First-principles data

Calculations on an intermetallic Nb3Ga2(100) slab (space group P4/mbm, no. 127) (terminated by half a plane of Nb over Ga) with r2SCAN yield an outer atoms move out from slab middle (Nb) of -0.26 Å.
Calculations on a BaAg2MgV2O8(10-10) slab (space group P-3, no. 147) (terminated by AgO (out of AgVO2) over VO (out of AgVO2) and O) with r2SCAN yield an outer atoms move out from slab middle (Ag) of -0.28 Å and an outer atoms move out from slab middle (O) of -0.03 Å.
With r²SCAN+rVV10, we obtain for an In3TeSe3(10-14) slab (space group R-3, no. 148) (terminated by Se over In) an outer atoms move out from slab middle (Se) of -0.17 Å.
With r2SCAN, we obtain for the (001) facet of tantalum manganese boride TaMn2B4 (space group Immm, no. 71) (terminated by Mn over B) an outer atoms move out from slab middle (Mn) of 0.04 Å.
With r2SCAN, we obtain for the (010) facet of iron diboride (FeB2) (space group Pnma, no. 62) (terminated by B over Fe) an outer atoms move out from slab middle (B) of -0.48 Å.
With r²SCAN+U, we obtain for the (101) facet of lanthanum molybdenum oxide La2MoO5 (space group I4/m, no. 87) (terminated by O over La) an outer atoms move out from slab middle (O) of 0.25 Å.
Calculations on the (01-12) surface of Ba2Re6S11 (space group R-3c) (ending in half a plane of S over BaS) with r2SCAN yield an outer atoms move out from slab middle (S) of 0.01 Å.
With r²SCAN+rVV10, we obtain for the (101) facet of strontium zirconium selenide (SrZrSe3) (space group Pnma, no. 62) (terminated by Se over Sr) an outer atoms move out from slab middle (Se) of -0.01 Å.
With r²SCAN+rVV10, we obtain for the (110) surface of Cs2SnI6 (space group Fm-3m) (ending in half a plane of I over Cs2SnI2) an outer atoms move out from slab middle (I) of -0.02 Å.
Calculations on the (01-11) facet of calcium zinc nitride CaZn2N2 (space group P-3m1, no. 164) (terminated by N over CaZn2) with r2SCAN yield an outer atoms move out from slab middle (N) of 0.11 Å.
With r2SCAN, we obtain for the (001) facet of trinickel phosphide (Ni3P) (space group Cmcm, no. 63) (terminated by half a plane of NiP over Ni) an outer atoms move out from slab middle (P) of -0.11 Å and an outer atoms move out from slab middle (Ni) of -0.43 Å.
With r²SCAN+U, we obtain for the (001) surface of Na2UO2(BO3) (space group Cmcm) (ending in half a plane of Na over O) an outer atoms move out from slab middle (Na) of -0.49 Å.
With r2SCAN, we obtain for the (100) facet of bismuth manganese tin oxide BiMnSnO6 (space group P42nm, no. 102) (terminated by O over 2 O, BiMnSn, 2 O, O, O, 2 O, BiMnSn and 2 O) an outer atoms move out from slab middle (O) of 0.10 Å.
Calculations on a B1 yttrium(III) nitride(210) slab (terminated by YN over YN) with r2SCAN yield an outer atoms move out from slab middle (Y) of -0.11 Å and an outer atoms move out from slab middle (N) of -0.17 Å.
With r²SCAN+rVV10, we obtain for the (001) facet of barium trisulfide (BaS3) (space group P21212, no. 18) (terminated by S over S and BaS) an outer atoms move out from slab middle (S) of -0.01 Å.
With r²SCAN+rVV10, we obtain for a simple cubic elemental antimony(210) slab (terminated by half a plane of Sb over Sb) an outer atoms move out from slab middle (Sb) of -0.08 Å.